Simulation summary

MgMo2O4 [Fd-3m] / r2SCAN+U / net magnetic moment 0.00 μB/formula unit
potassium sodium carbide (KNaC<sub>2</sub>) [No. 62] / DFT (r2SCAN) / net magnetic moment 0.00 μB/formula unit
potassium strontium cobalt fluoride (KSrCoF<sub>6</sub>) [No. 2] / r2SCAN+U / net magnetic moment 0.00 μB/formula unit
Rh-Ir-Be compound Rh<sub>2</sub>Ir<sub>2</sub>Be<sub>3</sub> [No. 139] / DFT (r2SCAN) / net magnetic moment 0.00 μB/formula unit
barium lead titanium oxide (BaPbTi<sub>2</sub>O<sub>6</sub>) [No. 107] / DFT-PBE / net magnetic moment 0.00 μB/formula unit
LiInPaSe3 [P21/m] / r2SCAN+rVV10 / net magnetic moment 0.00 μB/formula unit
TbCo4Au [F-43m] / DFT-PBEsol (remark: another spin order may be lower) / net magnetic moment 11.47 μB/formula unit
scheelite-type CaZnF<sub>4</sub> / r2SCAN+rVV10 / net magnetic moment 0.00 μB/formula unit
Ti<sub>3</sub>CO [No. 44] / DFT (r2SCAN) / net magnetic moment 0.00 μB/formula unit
Zr<sub>2</sub>VSe<sub>3</sub>Te<sub>3</sub> [No. 156] / hybrid DFT (HSE06) (remark: another spin order may be lower) / net magnetic moment 1.59 μB/formula unit
aluminum tungsten rhenium oxide (AlWReO<sub>8</sub>) [No. 11] / DFT (r2SCAN) / net magnetic moment 0.00 μB/formula unit
CuGeO3 [C2/m] / r2SCAN+U+rVV10 / net magnetic moment 0.00 μB/formula unit
TiGeNOF<sub>9</sub> [No. 19] / DFT (r2SCAN) / net magnetic moment 0.00 μB/formula unit
Ca2Sb2O7 [Fd-3m] / DFT (r2SCAN) / net magnetic moment 0.00 μB/formula unit
actinium scandium oxide (AcScO<sub>3</sub>) [No. 167] / r2SCANh / net magnetic moment 0.00 μB/formula unit
rubidium aluminum tungstate (RbAlW<sub>2</sub>O<sub>8</sub>) [No. 164] / DFT (r2SCAN) / net magnetic moment 0.00 μB/formula unit